We ran GGA-PBE on CsAuO (space group Cmcm, #63) and found that its volume of the conventional unit cell (12 atoms) is 394.1 Å³ and its volume per atom is 32.84 Å³. We ran r²SCAN on bismuth scandium oxide (space group R$\bar{3}$, #148) and found that its volume of the conventional unit cell (hexagonal axes, Z = 6) is 412.8 Å³.